r2SCANh predicts that perovskite RbMnF3 in Pm-3m, #221 has a maximum magnetic moment on an individual atom of 4.25 Bohr magnetons, a saturation magnetisation μ_0M_s of 0.00 T and an energy gain of the FM state over the most stable alternative spin configuration of -36 meV per magnetic atom. DFT (r2SCAN) gives GdAu2 in Imma a shear modulus of 17 GPa and an E of 47 GPa. DFT (r2SCAN) predicts that Nb3B4As in P-6m2, #187 has an E_form of -0.76 eV atom⁻¹. DFT (r2SCAN) predicts that TiOF2 in Pm has a magnetic moment per atom of 0.00 Bohr magnetons per atom. DFT (r2SCAN) gives SrCa3Sb2O in Imm2, #44 a magnetic moment per atom of 0.00 Bohr magnetons per atom. DD-RSH-CAM with spin-orbit coupling gives KICl2 in Pa-3, #205 a calculated excess of the smallest direct bandgap over the fundamental bandgap at the DD-RSH-CAM level of 0.05 eV. hybrid DFT (HSE06) predicts that NaBiF4 in P3, #143 has a calculated minimum vertical gap between the valence and conduction bands of 6.68 eV. hybrid DFT (HSE06) gives α-UOF4 a calculated E_gap of 4.76 eV.